When A15 IrV₃ in Pm3̄n, cubic is calculated with BEEF-vdW, the cell volume V (8 atoms) is 109.8 Å³.
When rhombohedral BeHg₄Se₂Te₃ in R3m, rhombohedral is calculated with GAM, the cell volume V (hexagonal axes, Z = 3) is 1013 Å³.
When paraelectric SbSI in Pnma is calculated with r²SCAN+rVV10, the cell volume V (12 atoms) is 360.8 Å³ and the volume per atom is 30.07 Å³.
When Mo2Ru3 in I4/mmm is calculated with DFT (PBEsol), the cell volume V is 145.3 Å³, the number of atoms in the cell is 10 and the volume per atom is 14.53 Å³.
When antifluorite Li₂S is calculated with r²SCAN0, the cell volume V is 182.4 Å³ and the number of formula units Z is 4.
We ran HSEsol on Ca4Al6O13 in I-43m and found that its cell volume V is 667.9 Å³ and its number of atoms in the cell is 46.
When orthorhombic MoWNSi in Pmm2, orthorhombic is calculated with SevenNet-0 (machine-learned potential), the cell volume V (4 atoms) is 52.82 Å³.
When Ca3Pd4P4 in Immm is calculated with DFT (r2SCAN), the cell volume V is 382.6 Å³, the number of atoms in the cell is 22 and the volume per atom is 17.39 Å³.
We ran DFT (r2SCAN) on tetragonal Mn₂Co₇Se₈ in I4̄m2, tetragonal and found that its cell volume V is 700.7 Å³ and its number of atoms in the cell is 34.
When Rb2SiCl6 in Fm-3m is calculated with N12, the cell volume V (Z = 4) is 996.9 Å³.
When rhombohedral CdHg₄Se₂Te₃ in R3m, rhombohedral is calculated with DFT (r2SCAN), the cell volume V (hexagonal axes) is 990.5 Å³, the number of formula units Z is 3 and the volume per atom is 33.02 Å³.
We ran PET-OMat-S (machine-learned potential) on HfZr5P2As2 in Cm and found that its cell volume V is 404.3 Å³ and its number of formula units Z is 2.
When SiGe in P-4m2 is calculated with hybrid DFT (HSE06), the cell volume V is 170.6 Å³ and the number of formula units Z is 4.
When cubic InCo₂Mn in Fm3̄m, cubic is calculated with HSEsol (remark: doubtful), the cell volume V (Z = 4) is 234.8 Å³.
When orthorhombic AlIn₃As₂P₂ in Pmc2₁, orthorhombic is calculated with r²SCAN+rVV10, the cell volume V is 404.6 Å³ and the number of formula units Z is 2.
We ran r²SCAN+rVV10 on monoclinic SnSiO₄ in P2, monoclinic and found that its cell volume V is 254.9 Å³, its number of formula units Z is 3 and its volume per atom is 14.16 Å³.